{"compound": "GeO2", "space_group": "P42/mnm", "system": "Si migration by the vacancy mechanism, rutile, on Ge's site, paired with a vacancy of Ge, charge -4", "method": "r2SCAN meta-GGA", "migration barrier along [0 0 1] [eV]": 2.72, "highest transition-state energy among solute hops [eV]": 1.82, "migration barrier ΔEm in all three dimensions (upper limit) [eV]": 2.84}
{"compound": "ScSbTe3", "space_group": "Pnma", "system": "Sc vacancy, in the growth that favours it most", "method": "r2SCAN+rVV10 with HSE06 band edges", "defect formation energy at the valence band maximum (q = +1) [eV]": 1.13, "defect formation energy at the valence band maximum (q = 0) [eV]": 1.69, "defect formation energy at the valence band maximum (q = -1) [eV]": 1.71, "defect formation energy at the valence band maximum (q = -2) [eV]": 2.42, "defect formation energy at the valence band maximum (q = -3) [eV]": 2.79}
{"compound": "YKP₂O₇", "space_group": "P2₁/c", "method": "r2SCAN meta-GGA", "rms vibrational amplitude of K in the a direction at 298 K [Å]": 0.170, "rms displacement u_rms of K along [010] at T = 298 K [Å]": 0.210, "298 K rms displacement ⟨u_c²⟩^(1/2) of potassium atoms [Å]": 0.159, "rms vibrational amplitude of Y in the a direction at 298 K [Å]": 0.092, "rms displacement u_rms of Y along [010] at T = 298 K [Å]": 0.078, "298 K rms displacement ⟨u_c²⟩^(1/2) of yttrium atoms [Å]": 0.094}
{"compound": "V₄C₂PS", "space_group": "P6̄m2", "method": "PET-OMAD-S (machine-learned potential)", "formation energy from the elements [eV per atom]": -0.84}
{"compound": "PtPd₃Ni₃", "space_group": "R3̄", "method": "r2SCAN meta-GGA", "Js [T]": 0.50, "spin polarization at the Fermi level [%]": -72}
{"compound": "L21 AlMnNi₂", "method": "r2SCAN+rVV10", "net spin moment [μB/atom]": 1.20}
{"compound": "RbBiF6", "space_group": "R-3", "method": "r2SCAN meta-GGA", "square root of the per-axis mean-square displacement (MSD) of Rb at 298 K [Å]": 0.163, "square root of the per-axis mean-square displacement (MSD) of Bi at 298 K [Å]": 0.133, "square root of the per-axis mean-square displacement (MSD) of F at 298 K [Å]": 0.183}
{"compound": "InPtCa₂O₆", "space_group": "P2₁/c", "method": "r2SCAN meta-GGA", "Pugh ratio (K/G)": 2.50, "vl [km s⁻¹]": 6.10, "vt [km s⁻¹]": 3.12, "Debye-averaged speed of sound [km s⁻¹]": 3.49, "Debye temp. [K]": 451, "minimum lattice thermal conductivity κ_min [W/mK]": 1.3}